DFT results

* Ga3Hg33LiSe36 (P31m): r2SCAN+rVV10 crystallographic density D_x 7.70 g/cm³, energy relative to the most stable decomposition products 64 meV/atom, cohesive energy E_c 2.07 eV atom⁻¹, DOS at E_F 0.17 per eV per atom
* glassy Si0.78Al0.22O0.33N1.04: r2SCAN+rVV10 (remark: a learned potential made the glass) mass density ρ_m 2.99 g/cm³
* Li3PS4 (I-42m): r2SCAN meta-GGA crystallographic density D_x 1.91 g/cm³, energy relative to the most stable decomposition products 10 meV/atom, cohesive energy E_c 3.55 eV atom⁻¹
* AgIn3As2Te2 (P-4m2): r2SCAN+rVV10 crystallographic density D_x 5.80 g/cm³, energy relative to the most stable decomposition products 10 meV/atom, cohesive energy E_c 3.11 eV atom⁻¹, DOS at E_F 0.00 per eV per atom
* HfSc2Ge7Te12 (C2/m): r2SCAN+rVV10 crystallographic density D_x 6.10 g/cm³, energy relative to the most stable decomposition products 58 meV/atom, cohesive energy E_c 3.79 eV atom⁻¹
* V2TiO5 (P-1): r2SCAN+U crystallographic density D_x 4.60 g/cm³ [observed: V2TiO5 (berdesinskiite, C2/c): density 4.536 g/cm³ (from X-ray cell)]
* Zr4YO3N3I4 (Pmm2): r2SCAN+rVV10 crystallographic density D_x 5.35 g/cm³, energy relative to the most stable decomposition products 109 meV/atom, cohesive energy E_c 6.06 eV atom⁻¹
* In7Co3 (Im-3m): r2SCAN meta-GGA crystallographic density D_x 8.16 g/cm³, energy relative to the most stable decomposition products 49 meV/atom, cohesive energy E_c 3.06 eV atom⁻¹, DOS at E_F 0.40 per eV per atom
* Ca3In2O6 (Pmc21): r2SCAN+U crystallographic density D_x 5.08 g/cm³, energy relative to the most stable decomposition products 30 meV/atom
* Ca2TiWO6 (P21/c): r2SCAN+U crystallographic density D_x 5.83 g/cm³, energy relative to the most stable decomposition products 51 meV/atom
* Hg2SbI (I-42d): r2SCAN+rVV10 crystallographic density D_x 7.12 g/cm³, energy relative to the most stable decomposition products 92 meV/atom, cohesive energy E_c 1.51 eV atom⁻¹
* La8Ge5S (I-4): r2SCAN meta-GGA crystallographic density D_x 6.23 g/cm³, energy relative to the most stable decomposition products 39 meV/atom, cohesive energy E_c 4.96 eV atom⁻¹, DOS at E_F 1.01 per eV per atom
* Pd3Te8 (R-3m): r2SCAN meta-GGA crystallographic density D_x 7.78 g/cm³, energy relative to the most stable decomposition products 48 meV/atom, cohesive energy E_c 2.99 eV atom⁻¹, DOS at E_F 0.52 per eV per atom
* InZn2LaMg (F222), F222 order: DFT (PBEsol) crystallographic density D_x 6.193 g/cm³, average nearest-neighbor distance 2.717 Å, length of lattice vector a 6.225 Å, cell length b 11.30 Å, lattice constant c 18.70 Å
* Al4N3P (Cm): r2SCAN meta-GGA crystallographic density D_x 3.012 g/cm³, average nearest-neighbor distance 1.948 Å, length of lattice vector a 10.88 Å, cell length b 3.273 Å, lattice constant c 5.696 Å, interaxial angle β in the conventional cell 100.5 °
* Ca8AlCr7F40 (P-1): r2SCAN+U crystallographic density D_x 3.12 g/cm³, energy relative to the most stable decomposition products 8 meV/atom
* TaPd23Sb12Te12 (R3): r2SCAN meta-GGA crystallographic density D_x 9.09 g/cm³, energy relative to the most stable decomposition products 42 meV/atom, cohesive energy E_c 3.71 eV atom⁻¹, DOS at E_F 0.43 per eV per atom
* La31Bi (Pm-3m): r2SCAN meta-GGA crystallographic density D_x 6.45 g/cm³, cohesive energy E_c 3.93 eV atom⁻¹, DOS at E_F 1.72 per eV per atom
* FeMn7 (Fm-3m): r2SCAN meta-GGA crystallographic density D_x 6.79 g/cm³
* Na9Fe4Mo5O28P (R3m): r2SCAN+U crystallographic density D_x 3.75 g/cm³, energy relative to the most stable decomposition products 61 meV/atom
* amorphous Al62Hf24Sc14 oxide: r2SCAN+rVV10 (remark: a learned potential made the glass) mass density ρ_m 5.12 g/cm³
* AgAlS2 (silver aluminum sulfide) (P-4m2): DFT (PBEsol) crystallographic density D_x 3.998 g/cm³, average nearest-neighbor distance 2.332 Å [observed: AgAlS2 (chalcopyrite, I-42d): density 3.94 g/cm³]
* NbCo (R-3m): r2SCAN meta-GGA crystallographic density D_x 8.91 g/cm³, cohesive energy E_c 5.65 eV atom⁻¹, DOS at E_F 0.783 per eV per atom
* ThCo2PrLaSrO8 (Cm): HSE06 hybrid DFT crystallographic density D_x 7.18 g/cm³, energy relative to the most stable decomposition products 42 meV/atom
* SnZrS2Te2 (Cm): r2SCAN+D3(BJ) crystallographic density D_x 5.195 g/cm³, average nearest-neighbor distance 2.660 Å, length of lattice vector a 14.28 Å, cell length b 3.794 Å, lattice constant c 6.849 Å, interaxial angle β in the conventional cell 114.2 °
* Sn3Be2Se3S3Br4 (P2/m): r2SCAN meta-GGA crystallographic density D_x 3.67 g/cm³, energy relative to the most stable decomposition products 35 meV/atom, cohesive energy E_c 3.32 eV atom⁻¹
* CuCa2LiN2 (P4_2/mnm): r2SCAN meta-GGA crystallographic density D_x 3.25 g/cm³, energy relative to the most stable decomposition products -43 meV/atom, cohesive energy E_c 3.96 eV atom⁻¹
* Al3Co2Mn (I4/mmm): r2SCAN meta-GGA (remark: doubtful) crystallographic density D_x 5.798 g/cm³, average nearest-neighbor distance 2.471 Å, length of lattice vector a 4.087 Å, lattice constant c 17.40 Å, mean Mn-site bond distance (CN = 8) 2.529 Å
* Hg4Hf3C2 (P-3m1): r2SCAN meta-GGA crystallographic density D_x 13.74 g/cm³, cohesive energy E_c 4.57 eV atom⁻¹, DOS at E_F 0.547 per eV per atom
* Li2Ga2C3 (P-3m1): r2SCAN+rVV10 crystallographic density D_x 3.24 g/cm³, energy relative to the most stable decomposition products 55 meV/atom, cohesive energy E_c 4.79 eV atom⁻¹, DOS at E_F 0.13 per eV per atom
* BaZrF6 (barium hexafluorozirconate) (Cmme): r2SCAN meta-GGA crystallographic density D_x 4.74 g/cm³, energy relative to the most stable decomposition products 9 meV/atom, cohesive energy E_c 5.79 eV atom⁻¹
* glassy SnO2-Ga2O3-ZnO-SiO2 (30.2 mol% ZnO, 16.3 mol% Ga2O3 and 14 mol% SiO2, balance SnO2): r2SCAN+rVV10 (remark: a learned potential made the glass) mass density ρ_m 5.44 g/cm³